revPBE+D3(BJ) gives AgBiO2 in R-3m, #166 a conventional cell volume (hexagonal axes) of 220.4 Å³ and a number of formula units Z of 3.
r2SCAN gives ZrCoAs in F-43m a conventional cell volume of 195.2 Å³, a number of formula units Z of 4 and a volume per atom of 16.27 Å³.
vdW-DF-C09 predicts that Al2TeSe in P63mc has a conventional cell volume of 224.2 Å³ and a number of formula units Z of 2.
rev-vdW-DF2 gives Lu2OBrCl5 in Cm, #8 a conventional cell volume (18 atoms) of 482.0 Å³.
r²SCAN+rVV10+SOC gives Pb4H8N2S2 in C2/c, #15 a conventional cell volume of 1037 Å³ and a number of atoms in the cell of 64.
PBE predicts that NbMn2Al in Fm-3m, #225 has a conventional cell volume of 216.0 Å³, a number of atoms in the cell of 16 and a volume per atom of 13.50 Å³.
MACE-MPA-0 (machine-learned potential) predicts that HfZr2SnO8 in P-4m2 has a conventional cell volume of 139.8 Å³ and a number of atoms in the cell of 12.
r2SCAN predicts that MoPd in P-3m1, #164 has a conventional cell volume (Z = 2) of 60.84 Å³.
PBE gives spinel CdIn2Se4 a conventional cell volume of 1551 Å³, a number of formula units Z of 8 and a volume per atom of 27.70 Å³.
PET-OMat-S (machine-learned potential) gives KMnO2 in I-42d, #122 a conventional cell volume (16 atoms) of 254.7 Å³.
r2SCAN gives LiCu2Sb2 in I4/mmm, #139 a conventional cell volume of 208.8 Å³ and a number of atoms in the cell of 10.
WC predicts that BiP6 in C2/m, #12 has a conventional cell volume of 263.2 Å³, a number of formula units Z of 2 and a volume per atom of 18.80 Å³.
r²SCAN-L gives Hf3Pt2NiGe3 in P3m1, #156 a conventional cell volume (Z = 1) of 166.6 Å³ and a volume per atom of 18.51 Å³.
PBEsol gives Hf2Ru in I4/mmm, #139 a conventional cell volume of 107.9 Å³, a number of atoms in the cell of 6 and a volume per atom of 17.98 Å³.
PET-MAD-S 1.6 (machine-learned potential) predicts that Y2Al3 in Cmcm, #63 has a conventional cell volume (Z = 4) of 453.5 Å³.
MS1 gives Ca3PbS4 in P4/mmm, #123 a conventional cell volume (8 atoms) of 196.4 Å³.